{"formula": "GdPd", "sg": "Cmcm", "xc": "rVV10", "μ_spin(Gd) [μB]": 6.96}